Computed values

At the r2SCAN+rVV10 with HSE06 band edges level, Pnma LaYO3(001) on F-43m AlSb(110) shows a valence-band edge of LaYO$_{3}$ above that of AlSb of -2.90 eV and a conduction-band edge of LaYO$_{3}$ above that of AlSb of 1.90 eV.

According to r2SCAN, TaMoN in P4/nmm has a compression modulus of 322 GPa.

According to r2SCAN, Tb3CuSnS7 in P63 has a first moment of the normalized terbium partial phonon density of states of 97 cm-1, a first moment of the normalized copper partial phonon density of states of 139 cm-1, a first moment of the normalized tin partial phonon density of states of 150 cm-1 and a first moment of the normalized sulfur partial phonon density of states of 245 cm-1.

At the r2SCAN level, Y$_{3}$Ni$_{8}$Rh in R$\bar{3}$m shows an average volume per atom of 14.5 Å³ per atom.